Calculated properties

Formula & Symmetry & Case & Functional & Remark & Result \\
\hline
scheelite-type lutetium vanadate & I4$_1$/a, tetragonal & lutetium-site zirconium, optimal growth conditions for forming the defect & r2SCAN with HSE06 band edges & further charges may be stable & midgap formation energy -0.75 eV \\
Sn$_2$K$_2$O$_5$ & C2/m, monoclinic & - & DFT (PBEsol) & doubtful & reciprocal of the direction-averaged inverse hole effective mass 4.450 m0 \\
Cr$_3$GaMg$_2$S$_8$ & R$\bar{3}$m, rhombohedral & - & DFT (r2SCAN) & - & specific heat c$_v$ at 298 K 0.577 J/(g K) \\
Ta$_2$TiO$_6$ & C2/m, monoclinic & - & r2SCAN+U & - & magnetic moment 0.00 μ_B/atom \\
InZn$_2$Th$_2$ & Cmmm, orthorhombic & - & DFT (r2SCAN) & - & Im ε$_{inter}$ at ħω = 3 eV 10; Im ε$_{inter}$ at ħω = 5 eV 6.9 \\
CaHfO$_3$ (calcium hafnium oxide) & R$\bar{3}$c, rhombohedral & mobile holes (h⁺) & HSE06+SOC & - & S (900 K, doping 1e+18 cm⁻³) 831 μV K⁻¹; S (900 K, doping 1e+19 cm⁻³) 633 μV K⁻¹; S (900 K, doping 1e+20 cm⁻³) 439 μV K⁻¹; S (900 K, doping 1e+21 cm⁻³) 266 μV K⁻¹ \\
ordered Ba$_{0.75}$Sr$_{0.25}$Pt$_2$ & R3m, rhombohedral & - & DFT (r2SCAN) & metallic, and in good metals electrons carry most of the heat & Pugh's ratio B/G 2.63; longitudinal speed of sound 3.63 km s⁻¹; transverse speed of sound 1.82 km s⁻¹; average elastic wave velocity v$_m$ 2.05 km s⁻¹; Debye temp. 221 K; minimum phonon thermal conductivity 0.53 W/(m K) \\
Tl$_2$Pt & I4/mcm, tetragonal & - & r2SCAN+rVV10 & - & bulk modulus 85 GPa \\
V$_2$Hg$_2$O$_7$ & Pnma, orthorhombic & - & DFT (r2SCAN) & - & stiffness coefficient c$_{44}$ 48.0 GPa; stiffness coefficient c$_{55}$ 25.6 GPa; stiffness coefficient c$_{66}$ 30.4 GPa \\
MgLiSbO$_4$ & I$\bar{4}$, tetragonal & - & r2SCAN+U, scaled to measurement & - & E$_{em}$(Mn²⁺) from r²SCAN+U 2.49 eV \\
SrPd4Bi2 & P42/mnm & - & DFT (r2SCAN) & - & heat of formation -0.47 eV atom⁻¹ \\
Cr$_2$AlInO$_6$ & R3, rhombohedral & temperature: 600 K & r2SCAN+U & - & size of cubic forces relative to harmonic forces in per cent for classical thermal motion 19; four-phonon share of heat-carrying phonon scattering in per cent 5; coherences' conductivity κ$_C$ as a percentage of total lattice thermal conductivity 7 \\